{"compound": "AlB2-type manganese diboride", "method": "PBEsol", "phonon-limited resistivity at 300 K along the best direction [μΩ cm]": 20.89, "size of the mean spin polarisation of a current that phonons alone scatter [%]": 0.00, "largest spin polarisation along any direction of a current that phonons alone scatter [%]": 0.00}